Calculated properties

Crystal	Space group	Theory	Cell volume V [Å³]	Number of formula units Z
trigonal LiTlTiF6	P312	PBEsol	140.9	1